Computed values

formula  symmetry  theory  unit cell volume [Å³]  number of formula units Z  volume per atom [Å³]
ReNi8  I4/mmm  vdW-DF2  218.3  2  12.13